Simulation summary

Crystal	Space group	System	expt.	Method	Remark	Result
YZn11Ge	No. 12	-	-	r2SCAN	-	second-order elastic constant C46 -9.3 GPa
LaO2	No. 2	-	-	r2SCAN	-	heat of formation -3.1 eV atom⁻¹
TaW2SnS8	-	Cl_S defect (next to 3 W) in a sheet, sublattice concentration 1/32	-	GAM	-	substitution energy E_sub 0.2 eV
cubic silver orthophosphate	-	(001) in-plane biaxial strain of +2.25%	-	optB88-vdW	-	calculated smallest direct gap 0.316 eV
ThRh3(110) (Pm-3m)/TiS3(001) (P21/m) interface	-	-	-	r²SCAN+rVV10	-	shortest distance across the interface 2.26 Å; dipole-induced potential shift at the interface -0.94 eV
In2SbBi	No. 115	neutral Bi_Sb defect, 32-atom cell, μi = μi(pure element)	-	PET-OMAD-S (machine-learned potential)	-	E_form 0.2 eV
Mo2Ni6P3	No. 59	-	-	r2SCAN	-	CIE L* 78; CIE a* -1; b* value 7; colour coordinate C* (CIELAB) 7
YHfF7	P21	-	-	r2SCAN	-	energy above the convex hull 14 meV atom⁻¹; cohesive energy Ec 6.09 eV atom⁻¹; mass density 4.81 g/cc; formation energy with SOC -4.243 eV atom⁻¹
CdI2-type hafnium diselenide	-	temperature: 600, bands: hse06, carriers: holes, doping: 19	-	AMSET without the carriers' screening of phonons (r²SCAN's bands fitted to HSE06's, with spin-orbit coupling)	-	S (AMSET, p = 10¹⁹ cm⁻³, T = 600 K) 365 μV/K; p-type PF_max (AMSET, 600 K) 10.5 μW/(cm K²); (S²σ)_max for hole doping along the highest-PF axis (AMSET, T = 600 K) 11.9 μW/(cm K²); p-type power factor anisotropy at 600 K (AMSET, best-axis peak over worst-axis value at the same doping) 1.5; peak p-type ZT at 600 K with an assumed lattice thermal conductivity 0.43
amorphous P0.6Ta0.4O2.5 on GaN	-	-	-	r²SCAN with hybrid band edges	a learned potential made the glass; this method failed a lab check: barrier for electrons	conduction band offset ΔEc (positive if lower in GaN) 2.383 eV
β-GaS	P63/mmc	-	-	G₀W₀@r²SCAN (with r²SCAN's spin-orbit coupling added)	-	smallest direct bandgap in single-shot GW (G₀W₀) with spin–orbit effects 3.06 eV; calculated energy difference between the lowest direct and fundamental quasiparticle gaps (G₀W₀ including spin–orbit coupling) 0.25 eV
C9H7ClN2	No. 2	-	-	r²SCAN+rVV10	-	electron effective mass m* 4.70 m0
K2NaH2F	No. 8	-	-	WC	doubtful: it includes the strain energy of another functional's geometry	energy relative to the composition-weighted average of K3H2F and Na3H2F in their P-3m1 forms 29.77 meV atom⁻¹
CaAg5	No. 216	neutral V_Ca defect, 24-atom cell, Ca-rich growth conditions	-	vdW-DF2	doubtful	E_form 2.1 eV
Ca4As3	No. 55	Sn_As defect, Wyckoff position 4f (0, 0.5, 0.12)	-	r²SCAN+rVV10 with HSE06 band edges	further charges may be stable	number of singly occupied orbitals in the 0 charge state 1; number of singly occupied orbitals in the -1 charge state 0.00
HgGe2Br4	No. 8	-	-	HSE06	-	calculated band gap 2.4 eV
SrAg2AlGe	C2	-	-	PBEsol	-	atomic volume 21 Å³/atom
PdCd3	No. 69	-	-	PBEsol	-	atomic volume 18 Å³/atom
Cs2SnP2Se6	No. 14	at the r2SCAN+rVV10 geometry	band gap 2.06 eV (monoclinic)	an optimally tuned hybrid with r²SCAN's spin-orbit coupling	-	calculated band gap 3.3 eV
Ba2PdH4	No. 62	-	-	r²SCAN + spin-orbit coupling	-	thermopower of the undoped material at 900 K assuming DOS-proportional scattering -582 μV/K
Mn2RhPt	Pmmm	-	-	r2SCAN	-	mass density 11.93 g/cc; energy above the lowest-energy combination of other phases 7 meV atom⁻¹; cohesive energy Ec 4.99 eV atom⁻¹; density of states at the Fermi level 0.85 per eV per atom
TaNiRu	No. 8	-	-	r2SCAN	-	total DOS at the Fermi energy calculated with SOC 0.63 per eV per atom; cohesive energy with SOC 6.37 eV atom⁻¹
Ge2Mg2S3Te	No. 8	-	-	PBEsol	-	heat of formation -0.7 eV atom⁻¹
GaAs0.875P0.125/Al0.5Ga0.5As heterostructure, coherently strained to (110)-oriented GaAs	-	-	-	HSE06 + spin-orbit coupling	-	conduction band offset ΔEc (positive if lower in GaAs0.875P0.125) 0.305 eV; valence band offset ΔEv (positive if lower in Al0.5Ga0.5As) 0.251 eV; calculated Eg(GaAs0.875P0.125) 1.387 eV; calculated Eg(Al0.5Ga0.5As) 1.943 eV
BaSrCaAu2	No. 12	-	-	r2SCAN	-	volume-specific absorption cross-section σ_abs/V of a small sphere in H₂O (400–700 nm) 58 μm²/μm³; volume-specific absorption cross-section σ_abs/V of a small sphere in H₂O (700–1350 nm) 6.2 μm²/μm³
RuCu3Zn4	No. 123	neutral Ru_Zn defect, 32-atom cell, μi = μi(pure element)	-	OFR2	doubtful: it includes the strain energy of another functional's geometry	E_form 1.0 eV
Zr4O5N2	No. 108	mobile holes (h⁺)	-	HSE06 + spin-orbit coupling	-	S at carrier concentration 1e+18 cm⁻³ and T = 300 K 662 μV/K; S at carrier concentration 1e+19 cm⁻³ and T = 300 K 464 μV/K; S at carrier concentration 1e+20 cm⁻³ and T = 300 K 270 μV/K; S at carrier concentration 1e+21 cm⁻³ and T = 300 K 98 μV/K
Li2Mg6Pd	No. 164	-	-	r2SCAN	-	heat of formation -0.2 eV atom⁻¹
1T-platinum(IV) sulfide	-	-	-	r²SCAN + spin-orbit coupling	The undoped crystal's own electrons and holes change the coefficient by 10 μV/K or more up to 10¹⁸ per cm³ at 600 K and up to 10¹⁹ at 900 K, and the second set's often at heavier doping and lower temperature too. Those values, of which some even have their sign reversed, hang on the gap, and on giving electrons and holes the same relaxation time. r2SCAN usually makes a gap too narrow. HSE06 gives these bands a gap of 1.30 eV	intrinsic σ/τ at 600 K 0.0067 ×10¹⁸ per Ω m s; intrinsic σ/τ at 900 K 0.20 ×10¹⁸ per Ω m s
SrHg3F8	No. 221	-	-	PBEsol	-	static k value 10
Ba5Cr3O12F	No. 173	-	-	r²SCAN+U	-	opposite-spin valence band edge below the VBM 2.42 eV; fully spin-polarised energy range at the bottom of the conduction band 0.83 eV
TlMnCl3 (thallium manganese chloride)	No. 62	-	TlMnCl3 (G0, cubic perovskite, Pm-3m): refractive index 1.9527 (at 546.1 nm, 337 K)	r²SCAN+U+rVV10 shifted to the HSE06 gap	-	n(0) 2.00; electronic contribution to the dielectric constant 3.99; refractive index at 589 nm 2.05; zero-frequency electronic birefringence Δn(0) 0.013; birefringence (λ = 589 nm) 0.019; Abbe number Vd 25